- Ag2AuSbTe4 in P2/m: r²SCAN+rVV10 wavelength at the reflectance minimum 650 nm, reflectance at the dip 57 %
- tetragonal In(101) on a hexagonal Ti₂AlC(0001) substrate: r²SCAN+rVV10 interface separation energy 3.01 J m-2, minimum distance across the interface d_min 2.87 Å, CPD -0.822 eV